* Lu5Si3/silicon(100), with segregated Al: r²SCAN with HSE06 band edges (remark: this method failed its lab check) electron barrier 0.19 eV, hole barrier 0.92 eV
* Pt2Te3(0001)/Cs2Se3(110) Schottky contact: r²SCAN+rVV10 with HSE06 band edges (remark: this method failed a lab check: a barrier's change between two metals on one substrate) electron barrier 1.18 eV, hole barrier 0.46 eV
* lithium(111)/rhombohedral molybdenum disulfide (0001) Schottky contact: r²SCAN+rVV10 with HSE06 band edges (remark: this method failed a lab check: a barrier's change between two metals on one substrate) electron barrier 0.465 eV, hole barrier 0.946 eV
* amorphous In0.5Y0.5O0.91N0.39 on 4H-SiC: r²SCAN with hybrid band edges (remark: a learned potential made the glass; this method failed a lab check: barrier for electrons) electron barrier -1.69 eV
* monolayer SnS on Al(110): r²SCAN+rVV10 with HSE06 band edges (remark: this method failed a lab check: a barrier's change between two contacts, against spectra) electron barrier 0.74 eV, hole barrier 1.398 eV
* HoRh(110)/orthorhombic barium titanate (010) Schottky contact: r²SCAN+rVV10 with HSE06 band edges (remark: this method failed a lab check: a barrier's change between two metals on one substrate; 4f levels left out) electron barrier 0.09 eV, hole barrier 3.42 eV
* nickel(001)–bixbyite-type indium oxide (110) interface: r²SCAN+rVV10 with HSE06 band edges electron barrier -0.12 eV
* Ag3In/silicon(100): r²SCAN with HSE06 band edges (remark: this method failed its lab check) electron barrier 0.71 eV, hole barrier 0.41 eV
* Nb3Au/cadmium sulfide (0001): r²SCAN with HSE06 band edges (remark: this method failed its lab check) electron barrier 0.08 eV, hole barrier 2.08 eV
* scandium monosilicide (010)/PbTi3O7(100) Schottky contact: r²SCAN+rVV10 with HSE06 band edges (remark: this method failed a lab check: a barrier's change between two metals on one substrate) electron barrier 0.420 eV, hole barrier 2.87 eV
* Ir2Si on SiGe(110): r²SCAN with HSE06 band edges electron barrier 0.818 eV, hole barrier 0.217 eV
* ScSi on Si(110), with segregated Er: r²SCAN with HSE06 band edges (remark: this method failed its lab check; 4f levels left out) electron barrier 0.46 eV, hole barrier 0.66 eV
* diplatinum silicide (100)/InGaAs2(100) [zincblende (110)] Schottky contact: r²SCAN+rVV10 with HSE06 band edges (remark: this method failed a lab check: a barrier's change between two metals on one substrate) electron barrier 0.00 eV, hole barrier 0.56 eV
* dirhodium phosphide/gallium nitride (0001): r²SCAN with HSE06 band edges (remark: this method failed its lab check) electron barrier 0.41 eV, hole barrier 2.74 eV
* Ge impurity on the Si site at the interface between C54-phase TiSi2(311) and Si(111), 1.3 × 10¹⁴ atoms per square centimeter: r2SCAN meta-GGA (remark: an idealized interface; this method failed its lab check) electron barrier 0.28 eV, hole barrier 0.50 eV
* a-Al0.6Si0.4O0.38N0.88/gallium nitride heterojunction: r²SCAN with hybrid band edges (remark: a learned potential made the glass; this method failed a lab check: barrier for electrons) electron barrier 1.89 eV